DFT results

compound	symmetry	method	remark	E_f [eV/atom]
monoclinic Ac2AgSbO6	C2/m	r²SCAN	-	-2.48
Y2Nb3VGe4	C222	r²SCAN	-	-0.67
orthorhombic CsNdHgSe3	Cmcm	r2SCAN+rVV10	-	-1.46
cubic TaIr7	Fm-3m	LDA	doubtful: it includes the strain energy of another functional's geometry	-0.27